{"compound": "Cd4ZnSTe4", "space_group": "#160", "method": "HSE06", "computed electronic band gap [eV]": 1.2}